Simulation summary

| compound | symmetry | functional | λ × mean-squared phonon energy from r2SCAN (SOC correction included, if any) [meV²] | logarithmic moment ω_log of the Eliashberg spectral function at the r2SCAN level, after any spin-orbit correction [meV] |
|---|---|---|---|---|
| Ni2PtSi4 (nickel platinum silicide) | R-3m | Eliashberg theory (on r2SCAN's linear response, with PBEsol's spin-orbit correction) | 283 | 16.7 |